{"compound": "trigonal SbS", "space_group": "P3̄m1", "method": "r2SCAN + spin-orbit coupling", "remark": "The undoped crystal's own electrons and holes change the coefficient by 10 μV/K or more up to 10²⁰ per cm³ at 300 K, up to 10²⁰ at 600 K and up to 10²⁰ at 900 K, and the second set's often at heavier doping and lower temperature too. Those values, of which some even have their sign reversed, hang on the gap, and on giving electrons and holes the same relaxation time. r2SCAN usually makes a gap too narrow. HSE06 gives these bands a gap of 0.05 eV", "intrinsic σ/τ along the a axis at 300 K [×10¹⁸ per Ω m s]": 8.7, "intrinsic σ/τ along the a axis at 600 K [×10¹⁸ per Ω m s]": 13, "intrinsic σ/τ along the a axis at 900 K [×10¹⁸ per Ω m s]": 16}
{"compound": "LaMg3Bi3", "space_group": "R-3", "method": "HSE06 + spin-orbit coupling", "intrinsic conductivity per unit relaxation time (σ/τ) at T = 300 K [×10¹⁸ per Ω m s]": 0.00046, "intrinsic conductivity per unit relaxation time (σ/τ) at T = 600 K [×10¹⁸ per Ω m s]": 0.12, "intrinsic conductivity per unit relaxation time (σ/τ) at T = 900 K [×10¹⁸ per Ω m s]": 0.88}
{"compound": "AgCu2SbSe4", "space_group": "I-42m", "method": "r2SCAN + spin-orbit coupling", "remark": "The undoped crystal's own electrons and holes change the coefficient by 10 μV/K or more up to 10²⁰ per cm³ at 300 K, up to 10²⁰ at 600 K and up to 10²¹ at 900 K, and the second set's often at heavier doping and lower temperature too. Those values, of which some even have their sign reversed, hang on the overlap, and on giving electrons and holes the same relaxation time. r2SCAN can close a real gap", "intrinsic conductivity per unit relaxation time (σ/τ) at T = 300 K [×10¹⁸ per Ω m s]": 3.9, "intrinsic conductivity per unit relaxation time (σ/τ) at T = 600 K [×10¹⁸ per Ω m s]": 7.6, "intrinsic conductivity per unit relaxation time (σ/τ) at T = 900 K [×10¹⁸ per Ω m s]": 13}
{"compound": "monoclinic BiAgBaTe₃", "space_group": "P2₁/m", "method": "HSE06 + spin-orbit coupling", "intrinsic conductivity per unit relaxation time (σ/τ) along the best-conducting principal axis at T = 300 K [×10¹⁸ per Ω m s]": 0.00032, "intrinsic conductivity per unit relaxation time (σ/τ) along the best-conducting principal axis at T = 600 K [×10¹⁸ per Ω m s]": 0.13, "intrinsic conductivity per unit relaxation time (σ/τ) along the best-conducting principal axis at T = 900 K [×10¹⁸ per Ω m s]": 1.1, "σ_2/τ (undoped, 300 K) [×10¹⁸ per Ω m s]": 7.9e-05, "σ_2/τ (undoped, 600 K) [×10¹⁸ per Ω m s]": 0.031, "σ_2/τ (undoped, 900 K) [×10¹⁸ per Ω m s]": 0.24}
{"compound": "MgHfPd2Bi2", "space_group": "I-42d", "method": "HSE06 + spin-orbit coupling", "intrinsic σ/τ along the a axis at 300 K [×10¹⁸ per Ω m s]": 2.3, "intrinsic σ/τ along the a axis at 600 K [×10¹⁸ per Ω m s]": 4.4, "intrinsic σ/τ along the a axis at 900 K [×10¹⁸ per Ω m s]": 7.4, "undoped conductivity σ along lattice vector c divided by scattering time τ at 300 K [×10¹⁸ per Ω m s]": 0.93, "undoped conductivity σ along lattice vector c divided by scattering time τ at 600 K [×10¹⁸ per Ω m s]": 3.0, "undoped conductivity σ along lattice vector c divided by scattering time τ at 900 K [×10¹⁸ per Ω m s]": 5.9}
{"compound": "monoclinic In₂Te₂S", "space_group": "C2/m", "method": "r2SCAN + spin-orbit coupling", "intrinsic conductivity per unit relaxation time (σ/τ) along the best-conducting principal axis at T = 900 K [×10¹⁸ per Ω m s]": 0.0026, "σ_2/τ (undoped, 900 K) [×10¹⁸ per Ω m s]": 0.00062}
{"compound": "monoclinic Au₂SeS", "space_group": "Cm", "method": "HSE06 + spin-orbit coupling", "intrinsic conductivity per unit relaxation time (σ/τ) at T = 300 K [×10¹⁸ per Ω m s]": 5.8e-05, "intrinsic conductivity per unit relaxation time (σ/τ) at T = 600 K [×10¹⁸ per Ω m s]": 0.037, "intrinsic conductivity per unit relaxation time (σ/τ) at T = 900 K [×10¹⁸ per Ω m s]": 0.42}
{"compound": "orthorhombic RhZrP", "space_group": "Pnma", "method": "r2SCAN + spin-orbit coupling", "remark": "The undoped crystal's own electrons and holes change the coefficient by 10 μV/K or more up to 10²¹ per cm³ at 300 K, up to 10²¹ at 600 K and up to 10²¹ at 900 K, and the second set's often at heavier doping and lower temperature too. Those values, of which some even have their sign reversed, hang on the overlap, and on giving electrons and holes the same relaxation time. r2SCAN can close a real gap. HSE06 gives these bands no gap", "intrinsic conductivity per unit relaxation time (σ/τ) at T = 300 K [×10¹⁸ per Ω m s]": 18, "intrinsic conductivity per unit relaxation time (σ/τ) at T = 600 K [×10¹⁸ per Ω m s]": 26, "intrinsic conductivity per unit relaxation time (σ/τ) at T = 900 K [×10¹⁸ per Ω m s]": 34}
{"compound": "tetragonal HgTl₂SiSe₄", "space_group": "I4̄2m", "method": "HSE06 + spin-orbit coupling", "intrinsic conductivity per unit relaxation time (σ/τ) at T = 600 K [×10¹⁸ per Ω m s]": 0.00011, "intrinsic conductivity per unit relaxation time (σ/τ) at T = 900 K [×10¹⁸ per Ω m s]": 0.0071}
{"compound": "rhombohedral SnInRh₃Se₂", "space_group": "R3̄m", "method": "HSE06 + spin-orbit coupling", "intrinsic conductivity per unit relaxation time (σ/τ) at T = 300 K [×10¹⁸ per Ω m s]": 55, "intrinsic conductivity per unit relaxation time (σ/τ) at T = 600 K [×10¹⁸ per Ω m s]": 58, "intrinsic conductivity per unit relaxation time (σ/τ) at T = 900 K [×10¹⁸ per Ω m s]": 64}
{"compound": "orthorhombic K₂P₃", "space_group": "Fmmm", "method": "r2SCAN + spin-orbit coupling", "remark": "The undoped crystal's own electrons and holes change the coefficient by 10 μV/K or more up to 10¹⁸ per cm³ at 900 K, and the second set's often at heavier doping and lower temperature too. Those values hang on the gap, and on giving electrons and holes the same relaxation time. r2SCAN usually makes a gap too narrow. HSE06 gives these bands a gap of 1.28 eV", "intrinsic conductivity per unit relaxation time (σ/τ) at T = 600 K [×10¹⁸ per Ω m s]": 0.00068, "intrinsic conductivity per unit relaxation time (σ/τ) at T = 900 K [×10¹⁸ per Ω m s]": 0.023}
{"compound": "1T-PtS₂", "method": "HSE06 + spin-orbit coupling", "intrinsic conductivity per unit relaxation time (σ/τ) at T = 600 K [×10¹⁸ per Ω m s]": 5.7e-05, "intrinsic conductivity per unit relaxation time (σ/τ) at T = 900 K [×10¹⁸ per Ω m s]": 0.0077}
{"compound": "Sn4GeTe5", "space_group": "I4", "method": "r2SCAN + spin-orbit coupling", "remark": "The undoped crystal's own electrons and holes change the coefficient by 10 μV/K or more up to 10¹⁹ per cm³ at 600 K and up to 10²⁰ at 900 K, and the second set's often at heavier doping and lower temperature too. Those values hang on the gap, and on giving electrons and holes the same relaxation time. r2SCAN usually makes a gap too narrow. HSE06 gives these bands a gap of 0.35 eV", "intrinsic σ/τ along the a axis at 300 K [×10¹⁸ per Ω m s]": 0.037, "intrinsic σ/τ along the a axis at 600 K [×10¹⁸ per Ω m s]": 1.2, "intrinsic σ/τ along the a axis at 900 K [×10¹⁸ per Ω m s]": 5.5, "undoped conductivity σ along lattice vector c divided by scattering time τ at 300 K [×10¹⁸ per Ω m s]": 0.015, "undoped conductivity σ along lattice vector c divided by scattering time τ at 600 K [×10¹⁸ per Ω m s]": 0.43, "undoped conductivity σ along lattice vector c divided by scattering time τ at 900 K [×10¹⁸ per Ω m s]": 2.0}
{"compound": "Ca4GeSi", "space_group": "R-3m", "method": "r2SCAN + spin-orbit coupling", "remark": "The undoped crystal's own electrons and holes change the coefficient by 10 μV/K or more up to 10¹⁹ per cm³ at 600 K and up to 10²⁰ at 900 K, and the second set's often at heavier doping and lower temperature too. Those values, of which some even have their sign reversed, hang on the gap, and on giving electrons and holes the same relaxation time. r2SCAN usually makes a gap too narrow", "intrinsic σ/τ along the a axis at 600 K [×10¹⁸ per Ω m s]": 0.017, "intrinsic σ/τ along the a axis at 900 K [×10¹⁸ per Ω m s]": 0.34, "undoped conductivity σ along lattice vector c divided by scattering time τ at 600 K [×10¹⁸ per Ω m s]": 0.017, "undoped conductivity σ along lattice vector c divided by scattering time τ at 900 K [×10¹⁸ per Ω m s]": 0.33}
{"compound": "monoclinic Au₂SbS₂", "space_group": "C2/m", "method": "HSE06 + spin-orbit coupling", "intrinsic conductivity per unit relaxation time (σ/τ) at T = 600 K [×10¹⁸ per Ω m s]": 0.00012, "intrinsic conductivity per unit relaxation time (σ/τ) at T = 900 K [×10¹⁸ per Ω m s]": 0.010}
{"compound": "tetragonal Bi₂Pd₄Zr₃Sb₂", "space_group": "I4̄2m", "method": "r2SCAN + spin-orbit coupling", "remark": "The undoped crystal's own electrons and holes change the coefficient by 10 μV/K or more up to 10¹⁸ per cm³ at 600 K and up to 10¹⁹ at 900 K, and the second set's often at heavier doping and lower temperature too. Those values, of which some even have their sign reversed, hang on the gap, and on giving electrons and holes the same relaxation time. HSE06 gives these bands a gap of 0.78 eV", "intrinsic conductivity per unit relaxation time (σ/τ) at T = 600 K [×10¹⁸ per Ω m s]": 0.012, "intrinsic conductivity per unit relaxation time (σ/τ) at T = 900 K [×10¹⁸ per Ω m s]": 0.22}
{"compound": "Mg5Pd10Si16", "space_group": "F-43m", "method": "HSE06 + spin-orbit coupling", "intrinsic conductivity per unit relaxation time (σ/τ) at T = 300 K [×10¹⁸ per Ω m s]": 40, "intrinsic conductivity per unit relaxation time (σ/τ) at T = 600 K [×10¹⁸ per Ω m s]": 46, "intrinsic conductivity per unit relaxation time (σ/τ) at T = 900 K [×10¹⁸ per Ω m s]": 51}
{"compound": "trigonal In₂SeS₂", "space_group": "P3̄m1", "method": "HSE06 + spin-orbit coupling", "intrinsic σ/τ along the a axis at 600 K [×10¹⁸ per Ω m s]": 0.0011, "intrinsic σ/τ along the a axis at 900 K [×10¹⁸ per Ω m s]": 0.056, "undoped conductivity σ along lattice vector c divided by scattering time τ at 600 K [×10¹⁸ per Ω m s]": 0.00083, "undoped conductivity σ along lattice vector c divided by scattering time τ at 900 K [×10¹⁸ per Ω m s]": 0.038}
{"compound": "trigonal Mo₂TeSe₂S", "space_group": "P3m1", "method": "r2SCAN + spin-orbit coupling", "remark": "The undoped crystal's own electrons and holes change the coefficient by 10 μV/K or more up to 10²⁰ per cm³ at 300 K, up to 10²⁰ at 600 K and up to 10²¹ at 900 K, and the second set's often at heavier doping and lower temperature too. Those values hang on the overlap, and on giving electrons and holes the same relaxation time. r2SCAN can close a real gap. HSE06 gives these bands no gap", "intrinsic σ/τ along the a axis at 300 K [×10¹⁸ per Ω m s]": 7.9, "intrinsic σ/τ along the a axis at 600 K [×10¹⁸ per Ω m s]": 11, "intrinsic σ/τ along the a axis at 900 K [×10¹⁸ per Ω m s]": 14}
{"compound": "Ag3P11", "space_group": "Cm", "method": "HSE06 + spin-orbit coupling", "intrinsic conductivity per unit relaxation time (σ/τ) along the best-conducting principal axis at T = 900 K [×10¹⁸ per Ω m s]": 0.0015, "σ_2/τ (undoped, 900 K) [×10¹⁸ per Ω m s]": 0.00093, "σ/τ (no doping, third principal direction, T = 900 K) [×10¹⁸ per Ω m s]": 0.00065}
{"compound": "tetragonal Sn₂ZnBeAs₄", "space_group": "I4̄", "method": "HSE06 + spin-orbit coupling", "intrinsic conductivity per unit relaxation time (σ/τ) at T = 600 K [×10¹⁸ per Ω m s]": 7.2e-05, "intrinsic conductivity per unit relaxation time (σ/τ) at T = 900 K [×10¹⁸ per Ω m s]": 0.0058}
{"compound": "tetragonal Bi₂O₂Te", "space_group": "I4/mmm", "method": "HSE06 + spin-orbit coupling", "intrinsic σ/τ along the a axis at 300 K [×10¹⁸ per Ω m s]": 2.0, "intrinsic σ/τ along the a axis at 600 K [×10¹⁸ per Ω m s]": 7.9, "intrinsic σ/τ along the a axis at 900 K [×10¹⁸ per Ω m s]": 16, "undoped conductivity σ along lattice vector c divided by scattering time τ at 300 K [×10¹⁸ per Ω m s]": 0.78, "undoped conductivity σ along lattice vector c divided by scattering time τ at 600 K [×10¹⁸ per Ω m s]": 2.8, "undoped conductivity σ along lattice vector c divided by scattering time τ at 900 K [×10¹⁸ per Ω m s]": 5.0}
{"compound": "orthorhombic InSrAs", "space_group": "Pnma", "method": "HSE06 + spin-orbit coupling", "intrinsic σ/τ along the a axis at 300 K [×10¹⁸ per Ω m s]": 18, "intrinsic σ/τ along the a axis at 600 K [×10¹⁸ per Ω m s]": 20, "intrinsic σ/τ along the a axis at 900 K [×10¹⁸ per Ω m s]": 22, "σ_b/τ (undoped, 300 K) [×10¹⁸ per Ω m s]": 51, "σ_b/τ (undoped, 600 K) [×10¹⁸ per Ω m s]": 58, "σ_b/τ (undoped, 900 K) [×10¹⁸ per Ω m s]": 68}
{"compound": "alpha-MoHg₂O₄", "method": "r2SCAN + spin-orbit coupling", "intrinsic conductivity per unit relaxation time (σ/τ) along the best-conducting principal axis at T = 900 K [×10¹⁸ per Ω m s]": 0.00015, "σ_2/τ (undoped, 900 K) [×10¹⁸ per Ω m s]": 0.00010, "σ/τ (no doping, third principal direction, T = 900 K) [×10¹⁸ per Ω m s]": 5.5e-05}